Task: estimate the PBEsol+DMFT at 600 K result for Mn<sub>2</sub>O<sub>3</sub> [R-3, no. 148] (double counting: following, kelvin: 600).
Answer: magnetic-ion PDOS normalized to the total DOS at the poorer DMFT gap edge (0 when the gap is absent or determined by a wide band) 51 %

Task: estimate the DFT-PBEsol result for ZnAl [Fd-3m].
Answer: min. optical phonon freq. at Γ (imag. as negative) 102.2 cm^-1

Q: What does DFT-r2SCAN give for DyPd2Si [Pnma]?
A: The energy released on O<sub>2</sub> uptake is 10.79 eV per molecule and the gravimetric O<sub>2</sub> uptake in the first step is 1.0 %.

Task: estimate the r2SCAN+rVV10 result for AgCs<sub>2</sub>Cl<sub>3</sub> [Immm, no. 71].
Answer: ρ<sub>calc</sub> 3.83 g/cm^3 and E<sub>coh</sub> 3.18 eV/atom

Q: What does DFT-r2SCAN give for Ba [Im-3m] (+2.4% uniaxial strain along [111])?
A: The ρ<sub>ph</sub>(300 K) in the ab plane is 26.26 μΩ·cm, the c-axis resistivity due to electron-phonon scattering at 300 K is 23.46 μΩ·cm, the λ<sub>e</sub>-ph is 0.213 and the electronic mean free path at T = 300 K is 14.35 nm.
Experiment gives unstrained Ba (Im-3m) a resistivity of 36 μΩ cm (293 K) and a resistivity of 34.3 μΩ cm (300 K, 99.5% purity).

Task: estimate the DFT-r2SCAN result for Na5OsO6 [C2/m].
Answer: ρ<sub>calc</sub> 4.70 g/cm^3, formation energy with respect to competing phases -115 meV atom⁻¹ and E<sub>coh</sub> 4.17 eV/atom

Q: What does DFT-r2SCAN give for MnFe2Se4 [I222]?
A: The net spin moment is 0.0 Bohr magnetons per atom.

Task: estimate the DFT-PBEsol result for Zr<sub>2</sub>SrBaO<sub>6</sub> [Amm2, no. 38] (+0.5% biaxial strain in the (001) plane) (remark: doubtful).
Answer: hole eff. mass (directional harmonic avg.) 1.256 mₑ

Q: What does PET-OMAD-S (machine-learned potential) give for Bi<sub>3</sub>Y<sub>4</sub>As [Pm-3m, no. 221]?
A: The G<sub>VRH</sub> is 36.18 GPa, the Young's modulus E in the Hill approximation is 91.14 GPa, the max. Γ phonon freq. (computed cell) is 167.8 cm^-1, the ΔE<sub>mix</sub> vs. Fm-3m YAs and Fm-3m YBi is 63.45 meV atom⁻¹, the Poisson's ratio from the Hill-averaged bulk and shear moduli is 0.260 and the isotropic aggregate V<sub>P</sub> is 3.820 km s⁻¹.

Task: estimate the r2SCAN+rVV10 result for Hg<sub>2</sub>TeO<sub>3</sub> [Pma2, no. 28].
Answer: DOS effective mass of electrons m<sub>de</sub> 0.64 mₑ, effective electron mass m<sub>n</sub>* in the direction of lowest mass 0.55 mₑ, heaviest principal electron mass 0.92 mₑ, energy separation to the next conduction band at the CBM 0.27 eV, hole density-of-states effective mass 1.15 mₑ and smallest principal effective mass of holes 0.48 mₑ

Task: estimate the DFT-HSE06 result for Pb<sub>3</sub>Te<sub>2</sub>Se [Imm2, no. 44].
Answer: computed min. direct gap 0.95 eV

Task: estimate the DFT-PBEsol result for B2 RuTi [Pm-3m].
Answer: C44 91.23 GPa, Poisson's ratio from the Hill-averaged bulk and shear moduli 0.292, isotropic aggregate V<sub>P</sub> 6.623 km s⁻¹, aggregate shear-wave velocity V<sub>S</sub> 3.587 km s⁻¹ and θ<sub>D</sub> from the mean sound velocity 493.2 K

Task: estimate the r2SCAN with independent particles and HSE06's gap, at long wavelengths result for Cs<sub>2</sub>AlH<sub>6</sub>B [Cmcm, no. 63] (gap: HSE06, wavelength: 589, thickness: 500).
Answer: n(0) (IPA) 1.92 and zero-frequency birefringence at the independent-particle level 0.505

Task: estimate the DFT-PBEsol result for Al<sub>2</sub>BAs<sub>3</sub> [P3m1, no. 156] (+3.6% shear strain between [1-100] and [0001]).
Answer: min. optical phonon freq. at Γ (imag. as negative) 59.91 cm^-1, mean phonon thermal conductivity κ<sub>ph</sub> at a temperature of 300 K 27.76 W m-1 K-1, 300 K lattice thermal conductivity (LTC) transverse to the c axis 29.93 W m-1 K-1, lattice thermal conductivity κ<sub>L</sub> along c at 300 K 23.42 W m-1 K-1 and κ<sub>l</sub>,avg (300 K, no isotope scattering) 27.92 W m-1 K-1

Task: estimate the HSE06+D3 result for Ge<sub>2</sub>PoI<sub>2</sub> [R-3m, no. 166].
Answer: mean atomic volume 31 A^3/atom

Q: What does rev-vdW-DF2 give for TlOH·H2O [Pc]?
A: The ρ<sub>calc</sub> is 5.64 g/cm^3 and the formation energy with respect to competing phases is 7 meV atom⁻¹.